Simulation summary

| compound | symmetry | functional | result |
|---|---|---|---|
| Nb<sub>2</sub>C | P-3m1, no. 164 | vdW-DF2 | unit cell volume 44.68 Å³; number of formula units Z 1; volume per atom 14.89 Å³ |
| 3C-SiC | - | LDA | unit cell volume 81.98 Å³; number of formula units Z 4 |
| AcPSe | I4mm | r2SCAN+rVV10 | unit cell volume 653.3 Å³; number of atoms in the cell 24 |
| SiO2 | I4/m | PBEsol | unit cell volume 228.2 Å³; number of atoms in the cell 24; volume per atom 9.507 Å³ |
| PbAl<sub>2</sub>HfO<sub>6</sub> | P4/mmm, no. 123 | PBEsol | unit cell volume 101.6 Å³; number of formula units Z 1 |
| Sr<sub>2</sub>ZnTe<sub>2</sub>F<sub>2</sub> | P-4m2, no. 115 | LDA | unit cell volume 158.4 Å³; number of formula units Z 1 |
| GeSi7 | Pm | LDA | unit cell volume 160.1 Å³; number of atoms in the cell 8 |
| V<sub>12</sub>Rh<sub>3</sub>Ga | Pmmm, no. 47 | r2SCAN | unit cell volume 213.8 Å³; number of atoms in the cell 16; volume per atom 13.36 Å³ |
| CdPbGe<sub>2</sub>P<sub>4</sub> | I-4, no. 82 | HSEsol | unit cell volume 371.9 Å³; number of atoms in the cell 16 |
| GaGeSbTe<sub>4</sub> | I-4m2, no. 119 | r2SCAN | unit cell volume (Z = 2) 413.2 Å³ |
| Ni<sub>5</sub>AlP | P4/mmm, no. 123 | r2SCAN | unit cell volume 78.33 Å³; number of formula units Z 1 |
| B2 TmZn | - | r2SCANh | unit cell volume (2 atoms) 42.72 Å³ |
| C<sub>14</sub>H<sub>19</sub>CrNO<sub>2</sub>S<sub>2</sub> | P-1, no. 2 | r2SCAN+rVV10 | unit cell volume (78 atoms) 728.5 Å³ |
| CaMgF<sub>4</sub> | P4/mmm, no. 123 | PBEsol | unit cell volume 70.09 Å³; number of atoms in the cell 6 |
| Cd<sub>4</sub>SrO<sub>5</sub> | I4/m, no. 87 | PET-MAD-S 1.6 (machine-learned potential) | unit cell volume (Z = 2) 275.4 Å³ |
| ScAlN<sub>2</sub> | P-6m2, no. 187 | r2SCAN+rVV10 | unit cell volume 46.57 Å³; number of formula units Z 1; volume per atom 11.64 Å³ |
| Ti<sub>3</sub>GaO | Cmcm, no. 63 | r2SCAN | unit cell volume 268.4 Å³; number of atoms in the cell 20 |
| TiTaAl<sub>2</sub> | I4/mmm, no. 139 | PET-OMat-S (machine-learned potential) | unit cell volume 131.3 Å³; number of formula units Z 2 |
| RbKBr<sub>2</sub>F<sub>2</sub> | Cmcm, no. 63 | PET-MAD-S 1.6+D3(BJ) (machine-learned potential) | unit cell volume 596.1 Å³; number of atoms in the cell 24; volume per atom 24.84 Å³ |
| Hg<sub>2</sub>SnCl<sub>6</sub> | C2/c, no. 15 | r2SCAN+rVV10 | unit cell volume 1045 Å³; number of formula units Z 4 |
| InTaSe<sub>2</sub> | P6<sub>3</sub>/mmc, no. 194 | r2SCAN | unit cell volume (8 atoms) 191.3 Å³ |
| NaIO<sub>3</sub> | R3m, no. 160 | r2SCAN | unit cell volume (hexagonal axes, 15 atoms) 267.6 Å³ |
| MgRhSi<sub>2</sub> | P2<sub>1</sub>/m, no. 11 | HSEsol | unit cell volume 125.3 Å³; number of atoms in the cell 8; volume per atom 15.67 Å³ |
| Sc<sub>4</sub>TaC<sub>4</sub> | C2/m, no. 12 | r2SCAN | unit cell volume 248.0 Å³; number of atoms in the cell 18 |
| PtAlPb | F-43m, no. 216 | PET-OMAD-S (machine-learned potential) | unit cell volume (12 atoms) 250.4 Å³ |
| NiCuSn | I4mm, no. 107 | PBEsol | unit cell volume (6 atoms) 85.17 Å³ |
| CaGe2 | P-3m1 | r2SCAN | unit cell volume 69.00 Å³; number of formula units Z 1; volume per atom 23.00 Å³ |
| SrMgPdGe2 | I-4m2 | WC | unit cell volume 206.7 Å³; number of formula units Z 2; volume per atom 20.67 Å³ |
| Nb2B3 | Cmcm | r2SCAN | unit cell volume (20 atoms) 201.8 Å³; volume per atom 10.09 Å³ |
| LiMn<sub>2</sub>CuP<sub>2</sub> | P-4m2, no. 115 | r2SCAN | unit cell volume (Z = 1) 90.84 Å³ |
| ZnHgPb<sub>2</sub>O<sub>6</sub> | R3, no. 146 | r2SCAN | unit cell volume (hexagonal axes, 30 atoms) 398.3 Å³ |
| Nb<sub>3</sub>Co<sub>5</sub>B<sub>2</sub> | P4/mbm, no. 127 | r2SCAN | unit cell volume 231.6 Å³; number of atoms in the cell 20 |